First-principles data

With r²SCAN, we obtain for Er2Si2O7 (C2/m) (at 600 K) a median MFP of heat-carrying phonons of 21 nm, a median vg (heat carriers) of 3.1 km s⁻¹ and a median lifetime of heat-carrying phonons of 5.4 ps.

Calculations on Zr2Br3Cl3 (P-62m) (at 300 K) with r2SCAN+rVV10 yield a median MFP of heat-carrying phonons of 14 nm, a median vg (heat carriers) of 3.0 km s⁻¹ and a median lifetime of heat-carrying phonons of 4.3 ps.

Calculations on Be2C (Fm-3m) (at 600 K) with r²SCAN yield a median MFP of heat-carrying phonons of 16 nm, a median vg (heat carriers) of 7.9 km s⁻¹ and a median lifetime of heat-carrying phonons of 1.9 ps.

With r²SCAN, we obtain for AuIrS2 (P63/mmc) (at 300 K) a median MFP of heat-carrying phonons of 140 nm, a median vg (heat carriers) of 2.4 km s⁻¹ and a median lifetime of heat-carrying phonons of 81 ps.

With r2SCAN+rVV10, we obtain for strontium calcium magnesium arsenide (SrCaMgAs2) (Cmc21) (calculated at 600 K) a median MFP of heat-carrying phonons of 12 nm, a median vg (heat carriers) of 2.4 km s⁻¹ and a median lifetime of heat-carrying phonons of 4.3 ps.

Calculations on strontium hafnium oxide (Sr2HfO4) (P42/ncm) (calculated at 300 K) with r²SCAN yield a median MFP of heat-carrying phonons of 5.9 nm, a median vg (heat carriers) of 2.7 km s⁻¹ and a median lifetime of heat-carrying phonons of 2.9 ps.

Calculations on PdPtF6 (P21/c) (at 300 K) with r²SCAN yield a median MFP of heat-carrying phonons of 31 nm, a median vg (heat carriers) of 2.7 km s⁻¹ and a median lifetime of heat-carrying phonons of 11 ps.

Calculations on AgCuZnGeTe4 (I-4) (calculated at 300 K) with r2SCAN+rVV10 yield a median MFP of heat-carrying phonons of 81 nm, a median vg (heat carriers) of 1.8 km s⁻¹ and a median lifetime of heat-carrying phonons of 44 ps.

With r2SCAN+rVV10, we obtain for Gd2GeCl2 (P-3m1) (at 300 K) a median MFP of heat-carrying phonons of 36 nm, a median vg (heat carriers) of 2.0 km s⁻¹ and a median lifetime of heat-carrying phonons of 17 ps.

Calculations on In4Se3S (P63mc) (calculated at 300 K) with r2SCAN+rVV10 yield a median MFP of heat-carrying phonons of 75 nm, a median vg (heat carriers) of 1.6 km s⁻¹ and a median lifetime of heat-carrying phonons of 39 ps.

Calculations on Y4Zr3O12 (P-1) (at 300 K) with r²SCAN yield a median MFP of heat-carrying phonons of 56 nm, a median vg (heat carriers) of 3.6 km s⁻¹ and a median lifetime of heat-carrying phonons of 11 ps.

With r2SCAN+U, we obtain for ZnNi2O4 (I41/a) (at 600 K) a median MFP of heat-carrying phonons of 40 nm, a median vg (heat carriers) of 3.6 km s⁻¹ and a median lifetime of heat-carrying phonons of 9.3 ps.

Calculations on tantalum platinum sulfide (Ta2Pt3S8) (Pbam) (calculated at 600 K) with r²SCAN yield a median MFP of heat-carrying phonons of 43 nm, a median vg (heat carriers) of 2.1 km s⁻¹ and a median lifetime of heat-carrying phonons of 16 ps.

With r2SCAN+rVV10, we obtain for platinum tin oxide (Pt2SnO6) (C2/m) (calculated at 300 K) a median MFP of heat-carrying phonons of 95 nm, a median vg (heat carriers) of 3.8 km s⁻¹ and a median lifetime of heat-carrying phonons of 24 ps.

Calculations on cobalt platinum oxide (CoPt2O6) (P-31m) (calculated at 300 K) with r2SCAN+U yield a median MFP of heat-carrying phonons of 54 nm, a median vg (heat carriers) of 2.5 km s⁻¹ and a median lifetime of heat-carrying phonons of 23 ps.

With r2SCAN+U, we obtain for Ba3NiSb2O9 (P63/mmc) (calculated at 300 K) a median MFP of heat-carrying phonons of 11 nm, a median vg (heat carriers) of 2.6 km s⁻¹ and a median lifetime of heat-carrying phonons of 3.8 ps.